Computed values

Q: What does HSE06 give for K2Ca3Si3O10 (space group P-1, no. 2)?
A: The unit cell volume is 496.1 Å³ and the number of formula units Z is 2.

Task: estimate the PET-OMat-S (machine-learned potential) result for KMnSe2 (space group R3m, no. 160) (remark: not the ground state).
Answer: unit cell volume (hexagonal axes, Z = 3) 297.5 Å³

Q: What does SevenNet-l3i5+D3(BJ) (machine-learned potential) give for PbHf3O7 (space group P21/m, no. 11)?
A: The unit cell volume (Z = 2) is 320.1 Å³.

Q: What does PBE+D3(BJ) give for AlB3As4 (space group Pmm2, no. 25)?
A: The unit cell volume (Z = 1) is 152.5 Å³.

Task: estimate the r2SCAN+rVV10 result for RbYbGaTe3 (space group Cmcm, no. 63).
Answer: unit cell volume (24 atoms) 837.6 Å³

Q: What does PBEsol give for AgGaSi5 (space group P4/mmm, no. 123)?
A: The unit cell volume is 114.9 Å³ and the number of atoms in the cell is 7.

Q: What does r2SCAN give for YAs2P3 (space group P21/m, no. 11)?
A: The unit cell volume (Z = 2) is 260.2 Å³.

Task: estimate the r2SCAN+rVV10 result for Sc(SCN)S (space group P4/nmm, no. 129).
Answer: unit cell volume 204.9 Å³, number of atoms in the cell 10 and volume per atom 20.49 Å³

Task: estimate the PET-MAD-S 1.6 (machine-learned potential) result for PbZn4Te2Se3 (space group Cm, no. 8).
Answer: unit cell volume 546.9 Å³ and number of atoms in the cell 20

Q: What does HSE06 give for ScInGaCrO6 (space group R3, no. 146)?
A: The unit cell volume (hexagonal axes, 30 atoms) is 325.8 Å³.

Q: What does r2SCAN give for Ac3Ga2RhO9 (space group P-3m1)?
A: The unit cell volume is 186.8 Å³ and the number of atoms in the cell is 15.

Q: What does r2SCAN+rVV10 give for C4H8ClLiO2 (space group P212121, no. 19)?
A: The unit cell volume is 601.0 Å³ and the number of formula units Z is 4.

Task: estimate the PBEsol result for Ca2CuFeO3Se (space group P4/nmm, no. 129).
Answer: unit cell volume (16 atoms) 219.4 Å³

Task: estimate the r2SCAN result for Al2NP (space group P3m1, no. 156).
Answer: unit cell volume (Z = 1) 59.76 Å³

Task: estimate the PBE result for potassium hexafluoroplatinate (K2PtF6) (space group P-3m1, no. 164).
Answer: unit cell volume (Z = 1) 143.5 Å³

Task: estimate the r2SCAN result for MnNi4 (space group C2/m, no. 12).
Answer: unit cell volume 112.8 Å³ and number of atoms in the cell 10

Q: What does HSE06 give for Li2CaMgF6 (space group R3, no. 146)?
A: The unit cell volume (hexagonal axes, 30 atoms) is 339.0 Å³ and the volume per atom is 11.30 Å³.

Task: estimate the PET-OMAD-S (machine-learned potential) result for LaIrP (space group I41md, no. 109).
Answer: unit cell volume (12 atoms) 242.9 Å³

Task: estimate the LDA result for MnCoNi2 (space group C2/m, no. 12).
Answer: unit cell volume (Z = 2) 79.26 Å³

Task: estimate the HSEsol result for Cs5K19Te12 (space group P-62m, no. 189).
Answer: unit cell volume (36 atoms) 1560 Å³

Task: estimate the PBEsol result for TiGeO4 (space group Cmmm, no. 65).
Answer: unit cell volume 119.1 Å³ and number of formula units Z 2

Q: What does PET-OMat-S (machine-learned potential) give for NiAu5In4 (space group C2/m, no. 12)?
A: The unit cell volume (20 atoms) is 423.0 Å³ and the volume per atom is 21.15 Å³.

Q: What does GFN1-xTB (tight binding) give for MoW3S7Te (space group P3m1) (remark: doubtful: it relaxed to a cell whose proportions differ from the given one's by over 8%)?
A: The unit cell volume is 208.4 Å³ and the number of formula units Z is 1.

Q: What does r2SCAN give for Ta2NbCo9 (space group P-3m1)?
A: The unit cell volume (Z = 1) is 140.2 Å³.

Task: estimate the r2SCAN+rVV10 result for La3AsTe2 (space group C2/m, no. 12).
Answer: unit cell volume 775.0 Å³ and number of atoms in the cell 24

Task: estimate the r2SCAN+rVV10 result for Zr(HPO4)F2 (space group Pma2, no. 28).
Answer: unit cell volume 212.0 Å³, number of formula units Z 2 and volume per atom 11.78 Å³

Q: What does r2SCAN give for Li5AgO4 (space group C2/m, no. 12)?
A: The unit cell volume (20 atoms) is 201.1 Å³.

Task: estimate the r2SCAN+rVV10 result for scandium tellurate (Sc2TeO6) (space group P321, no. 150).
Answer: unit cell volume (27 atoms) 317.2 Å³

Task: estimate the HSE06 result for CdZnSn2As4 (space group I-4, no. 82).
Answer: unit cell volume 430.9 Å³ and number of formula units Z 2

Q: What does r2SCAN+rVV10 give for LiMgAs (space group F-43m)?
A: The unit cell volume (Z = 4) is 232.4 Å³.

Task: estimate the LDA result for Ga2TeSe (space group P-6m2).
Answer: unit cell volume 209.2 Å³ and number of formula units Z 2

Task: estimate the r2SCAN result for NaCrVO4 (space group Imma, no. 74).
Answer: unit cell volume (Z = 4) 309.7 Å³